DFT results

r²SCAN+U gives SrCuCr2O8 (space group P-1, triclinic) a spontaneous magnetization of 0.078 T.

r2SCAN meta-GGA predicts that Sc6WSb2 (space group P-62m) has a reflectance at a wavelength of 450 nm of 44 %, a reflectance at a wavelength of 550 nm of 44 %, a reflectance at a wavelength of 633 nm of 59 % and a reflectance at a wavelength of 650 nm of 59 %.

r2SCAN meta-GGA predicts that Sr3Mg4Sn4 (space group Immm) has a CIE L* of 81, a redness (a*) of -3, a yellowness (b*) of -4 and a CIELAB chroma C* of 5.

HSE06 hybrid DFT gives Cd3Be2Se5 (space group Imm2, orthorhombic) an E_f of -0.8 eV atom⁻¹.

r²SCAN + SOC gives cubic double perovskite Sr2CdWO6 (space group Fm-3m, cubic) a valence-band spin-splitting energy of 0.00 meV, a linear spin-splitting coefficient for holes of 0.00 eV Å, a conduction band spin-splitting energy of 0.00 meV and a conduction-band spin-splitting constant α of 0.00 eV Å.

r²SCAN+rVV10 with HSE06 band edges gives As_Te in barium tritelluride (space group P-421m, tetragonal) (2c site (0, 0.5, 0.12), most favorable growth conditions for this defect) (remark: further charges may be stable) a formation energy E_f of the defect with charge +1 for a Fermi level at the top of the valence band of 0.21 eV and a formation energy E_f of the defect with charge -1 for a Fermi level at the top of the valence band of 1.36 eV.

r2SCAN meta-GGA gives Pd5AlTe (space group P4/mmm) (remark: metallic, and in good metals electrons carry most of the heat) a K/G of 3.18, a longitudinal sound velocity v_L of 4.55 km s⁻¹, a transverse sound velocity of 2.14 km s⁻¹, a Debye sound velocity v_D of 2.41 km s⁻¹, a Θ_D of 281 K and a minimal lattice thermal conductivity (k_min) of 0.75 W/m-K.

r2SCAN meta-GGA predicts that NbSiB (space group Pmmm, orthorhombic) has a total magnetic moment per atom of 0.0 Bohr magnetons per atom.